Simulation summary

We ran MACE-MPA-0+D3(BJ) (machine-learned potential) on Zr2TaNb5Se12 (P1) and found that its unit cell volume is 460.8 Å³, its number of formula units Z is 1 and its volume per atom is 23.04 Å³. When tetragonal Ni2MnAl (I4/mmm) is calculated with DFT (r2SCAN), the cell volume (8 atoms) is 95.92 Å³ and the volume per atom is 11.99 Å³. We ran DFT-PBEsol on rhombohedral CaAuAl4Ge2 (R-3m) and found that its volume of the unit cell (hexagonal axes, 24 atoms) is 480.5 Å³. When hexagonal SrMnO3 (P63/mmc) is calculated with DFT-PBE, the volume of the conventional unit cell is 127.7 Å³ and the number of formula units Z is 2. When MgScGaO4 (R3m) is calculated with DFT (r2SCAN), the unit cell volume (hexagonal axes, 21 atoms) is 236.9 Å³ and the volume per atom is 11.28 Å³. We ran DFT (r2SCAN) on chalcopyrite AgGaS2 and found that its cell volume V (16 atoms) is 343.8 Å³. We ran rVV10 on delafossite CuGaO2 (R-3m) and found that its volume of the unit cell (hexagonal axes, Z = 3) is 138.6 Å³. When monoclinic Sc2Se2S (C2/m) is calculated with DFT (r2SCAN), the cell volume is 474.8 Å³ and the number of atoms in the cell is 20. When ZrZnBi2 (C2/m) is calculated with r2SCAN+rVV10, the unit cell volume (Z = 8) is 771.2 Å³. When dhcp Al (P63/mmc) is calculated with PW91, the unit cell volume (4 atoms) is 66.68 Å³. We ran PBEsol+D3 on orthorhombic Cs2MgSi (Cmcm) and found that its cell volume V (Z = 4) is 628.9 Å³. We ran DFT (r2SCAN) on orthorhombic NbMo2Rh (Ama2) and found that its unit cell volume is 253.0 Å³ and its number of atoms in the cell is 16. When cubic Au7Pt (Fm-3m) is calculated with PET-OMAD-S (machine-learned potential), the cell volume (Z = 4) is 532.2 Å³ and the volume per atom is 16.63 Å³. We ran Stillinger-Weber (force field) on orthorhombic Hg3S2Se (Pmn21) and found that its unit cell volume is 312.9 Å³ and its number of atoms in the cell is 12. When rhombohedral Cu2GaAlO4 (R-3m) is calculated with DFT (r2SCAN), the unit cell volume (hexagonal axes) is 249.4 Å³ and the number of formula units Z is 3. We ran DFT (r2SCAN) on rhombohedral Li6Ir2Ge (R-3m) and found that its cell volume V (hexagonal axes) is 360.7 Å³ and its number of formula units Z is 3.